Computed values

derived from HSE06 and from an estimate of the branch point (r2SCAN) predicts that TlIn$_2$GaTe$_4$ [I222] has a shifted branch-point energy relative to the valence band maximum of 0.231 eV.